Computed values

We ran r2SCAN on BaPtZn3 (Pm-3m) and found that its elastic constant (C11) is 193 GPa, its elastic constant (C12) is 10.5 GPa and its elastic constant (C44) is 10.0 GPa.
When Nb2 O8 Ti1 Zn1 (P2) is calculated with r2SCAN, the elastic constant (C44) is 53.4 GPa, the elastic constant (C55) is 89.6 GPa, the elastic constant (C66) is 41.2 GPa, the elastic constant (C15) is 0.8 GPa, the elastic constant (C25) is -11.5 GPa and the elastic constant (C35) is -0.1 GPa.
We ran r²SCAN+rVV10 on Bi1 Cu1 O2 (P2₁/m) and found that its elastic constant (C11) is 109 GPa, its elastic constant (C12) is 42.9 GPa, its elastic constant (C13) is 27.5 GPa, its elastic constant (C22) is 116 GPa, its elastic constant (C23) is 42.7 GPa and its elastic constant (C33) is 73.0 GPa.
We ran r2SCAN on CaAuScS3 (Cmcm) (remark: elastically unstable) and found that its elastic constant (C44) is -12.1 GPa, its elastic constant (C55) is 21.5 GPa and its elastic constant (C66) is 25.7 GPa.
When Al1 Ca5 In4 (P4/mmm) is calculated with r2SCAN, the elastic constant (C11) is 51.5 GPa, the elastic constant (C12) is 30.6 GPa, the elastic constant (C13) is 32.3 GPa, the elastic constant (C33) is 49.8 GPa, the elastic constant (C44) is 42.2 GPa and the elastic constant (C66) is 41.9 GPa.
When Ca1 Mo2 O4 (Pmmn) is calculated with r²SCAN+U, the elastic constant (C11) is 153 GPa, the elastic constant (C12) is 70.1 GPa, the elastic constant (C13) is 76.8 GPa, the elastic constant (C22) is 217 GPa, the elastic constant (C23) is 77.7 GPa and the elastic constant (C33) is 177 GPa.
When C₁₂H₈MnN₈ (P2₁) is calculated with r²SCAN+rVV10, the elastic constant (C44) is 2.5 GPa, the elastic constant (C55) is 2.3 GPa, the elastic constant (C66) is 9.7 GPa, the elastic constant (C15) is 0.2 GPa, the elastic constant (C25) is 0.9 GPa and the elastic constant (C35) is -4.3 GPa.
We ran r2SCAN on CrB-type ThCo and found that its elastic constant (C11) is 200 GPa, its elastic constant (C12) is 67.9 GPa, its elastic constant (C13) is 104 GPa, its elastic constant (C22) is 118 GPa, its elastic constant (C23) is 80.2 GPa and its elastic constant (C33) is 150 GPa.
When C2 Ti1 V2 (Immm) is calculated with r2SCAN, the elastic constant (C44) is 80.9 GPa, the elastic constant (C55) is 184 GPa and the elastic constant (C66) is 148 GPa.
When C10H2N4O8Pb3 (C2/c) is calculated with r²SCAN+rVV10, the elastic constant (C11) is 25.2 GPa, the elastic constant (C12) is 15.7 GPa, the elastic constant (C13) is 23.6 GPa, the elastic constant (C22) is 29.5 GPa, the elastic constant (C23) is 17.6 GPa and the elastic constant (C33) is 74.0 GPa.
We ran r2SCAN on B4 Fe2 Ti1 (Immm) and found that its elastic constant (C11) is 578 GPa, its elastic constant (C12) is 106 GPa, its elastic constant (C13) is 71.2 GPa, its elastic constant (C22) is 365 GPa, its elastic constant (C23) is 71.0 GPa and its elastic constant (C33) is 533 GPa.
We ran r2SCAN on Ag4 Ca3 Ga2 (C2/m) and found that its elastic constant (C44) is 18.2 GPa, its elastic constant (C55) is 23.0 GPa, its elastic constant (C66) is 18.3 GPa, its elastic constant (C15) is -7.6 GPa, its elastic constant (C25) is -10.9 GPa and its elastic constant (C35) is -11.0 GPa.
We ran r²SCAN+rVV10 on C₉H₁₆N₂O₃ (P-1) and found that its elastic constant (C11) is 15.9 GPa, its elastic constant (C12) is 11.4 GPa, its elastic constant (C13) is 12.4 GPa, its elastic constant (C22) is 25.2 GPa, its elastic constant (C23) is 10.0 GPa and its elastic constant (C33) is 29.2 GPa.
We ran r2SCAN on La3 Ni4 Y1 (Pmm2) and found that its elastic constant (C44) is 28.6 GPa, its elastic constant (C55) is 15.1 GPa and its elastic constant (C66) is 17.3 GPa.
When Al1 Cu4 Y1 (Cmmm) is calculated with r2SCAN, the elastic constant (C11) is 178 GPa, the elastic constant (C12) is 78.8 GPa, the elastic constant (C13) is 87.6 GPa, the elastic constant (C22) is 193 GPa, the elastic constant (C23) is 76.3 GPa and the elastic constant (C33) is 209 GPa.
When S4 Ti1 Zr1 (C2/m) is calculated with r²SCAN+rVV10, the elastic constant (C46) is -18.1 GPa.
When Pd4Te3Br4 (P-1) is calculated with r²SCAN+rVV10, the elastic constant (C24) is -5.3 GPa, the elastic constant (C25) is -2.9 GPa, the elastic constant (C26) is 5.8 GPa, the elastic constant (C34) is -0.7 GPa, the elastic constant (C35) is -3.1 GPa and the elastic constant (C36) is 0.5 GPa.
When PdCuAsO (P4/nmm) is calculated with r2SCAN, the elastic constant (C11) is 159 GPa, the elastic constant (C12) is 104 GPa, the elastic constant (C13) is 43.7 GPa, the elastic constant (C33) is 78.5 GPa, the elastic constant (C44) is 6.9 GPa and the elastic constant (C66) is 35.3 GPa.
We ran r2SCAN on SrIrAl4Si2 (P4/mmm) and found that its elastic constant (C11) is 177 GPa, its elastic constant (C12) is 58.4 GPa, its elastic constant (C13) is 63.8 GPa, its elastic constant (C33) is 168 GPa, its elastic constant (C44) is 65.8 GPa and its elastic constant (C66) is 56.7 GPa.
We ran r2SCAN on Au1 Se1 Y2 (Cmcm) and found that its elastic constant (C11) is 126 GPa, its elastic constant (C12) is 32.1 GPa, its elastic constant (C13) is 85.4 GPa, its elastic constant (C22) is 173 GPa, its elastic constant (C23) is 53.8 GPa and its elastic constant (C33) is 121 GPa.
When Ga10 La2 Pd1 (I4/mmm) is calculated with r2SCAN, the elastic constant (C11) is 119 GPa, the elastic constant (C12) is 63.5 GPa, the elastic constant (C13) is 54.7 GPa, the elastic constant (C33) is 143 GPa, the elastic constant (C44) is 46.9 GPa and the elastic constant (C66) is 29.3 GPa.
When C₅H₃CdN₅O₂ (P2₁/c) is calculated with r²SCAN+rVV10, the elastic constant (C11) is 20.2 GPa, the elastic constant (C12) is 16.1 GPa, the elastic constant (C13) is 6.5 GPa, the elastic constant (C22) is 37.8 GPa, the elastic constant (C23) is 17.9 GPa and the elastic constant (C33) is 29.1 GPa.
When Mo1 Nb2 Sn1 (P4₂/mmc) is calculated with r2SCAN, the elastic constant (C11) is 331 GPa, the elastic constant (C12) is 126 GPa, the elastic constant (C13) is 108 GPa, the elastic constant (C33) is 377 GPa, the elastic constant (C44) is 74.8 GPa and the elastic constant (C66) is 59.6 GPa.
When MgSn3 (Pm-3m) is calculated with r2SCAN, the elastic constant (C11) is 61.9 GPa, the elastic constant (C12) is 45.6 GPa and the elastic constant (C44) is 15.8 GPa.